When HgGe2Bi2 (space group P-1) is calculated with r2SCAN+rVV10, the unit cell volume (Z = 16) is 2338 Å³.